Computed values

crystal	space group	case	method	result
Nb2VW2Mo4	C2/m	-	r²SCAN	electronic density of states N(E_F) with SO coupling 0.49 per eV per atom
Mg3B7O13F boracite	-	at 300 K	r²SCAN	intragranular κ_lat along the a axis (grain size 100 nm) 7.9 W/(m·K); κ_L ∥ b (within one 100 nm grain) 7.9 W/(m·K); lattice thermal conductivity κ_L of an individual 100 nm crystallite along the c axis 7.7 W/(m·K)